r2SCAN+rVV10 run on cubic Ba6Sn2NF (Fm-3m, cubic) finished: shear modulus = 25.9 GPa, Young's modulus = 62.9 GPa, Poisson ratio = 0.21, density = 5.48 g/cm³, hydrostatic bulk modulus = 36.7 GPa, universal anisotropy index = 0.02
DFT-r2SCAN run on trigonal SrMgPt2Ga2 (P-3m1, trigonal) finished: shear modulus = 35.4 GPa, Young's modulus = 93.1 GPa, Poisson ratio = 0.31, density = 8.80 g/cm³, hydrostatic bulk modulus = 79.2 GPa, universal anisotropy index = 0.74